| Crystal | Symmetry | System | Theory | Result |
|---|---|---|---|---|
| beta-KSiH3 | Pnma | temperature: 300 | Boltzmann equation in r2SCAN | r²SCAN-calculated mean κph at 300 K 1.63 W/m-K; worst-direction phonon thermal conductivity kph at 300 K (Boltzmann transport, r2SCAN) 1.47 W/m-K; lattice thermal conductivity anisotropy ratio κ_max/κ_min at 300 K (BTE, r2SCAN) 1.19; mean relative phonon linewidth at 300 K (BTE, r2SCAN) 7.80 %; coherence fraction κC/(κP + κC) at 300 K from r2SCAN BTE calculations 18.55 % |
| ZnGaGeN3 | C2221 | temperature: 300 | Boltzmann equation in r2SCAN | r²SCAN-calculated mean κph at 300 K 72.9 W/m-K; worst-direction phonon thermal conductivity kph at 300 K (Boltzmann transport, r2SCAN) 69.07 W/m-K; lattice thermal conductivity anisotropy ratio κ_max/κ_min at 300 K (BTE, r2SCAN) 1.13; mean relative phonon linewidth at 300 K (BTE, r2SCAN) 0.44 %; coherence fraction κC/(κP + κC) at 300 K from r2SCAN BTE calculations 0.46 % |
| Zn2SiSe4 | I-4 | temperature: 300 | Boltzmann equation in r2SCAN | r²SCAN-calculated mean κph at 300 K 7.18 W/m-K; worst-direction phonon thermal conductivity kph at 300 K (Boltzmann transport, r2SCAN) 6.24 W/m-K; lattice thermal conductivity anisotropy ratio κ_max/κ_min at 300 K (BTE, r2SCAN) 1.23; mean relative phonon linewidth at 300 K (BTE, r2SCAN) 0.87 %; coherence fraction κC/(κP + κC) at 300 K from r2SCAN BTE calculations 0.86 % |
| LaTaO4 | P2/c | temperature: 300 | Boltzmann equation in r2SCAN | r²SCAN-calculated mean κph at 300 K 2.5 W/m-K; mean phonon Γ/ω (r2SCAN, 300 K) 3.1 %; coherence fraction κC/(κP + κC) at 300 K from r2SCAN BTE calculations 30.75 % |